Simulation summary

- Sr2Y4Cu2Fe2O13 (C2/c), (310) facet: r²SCAN+U surface energy 1.18 J m-2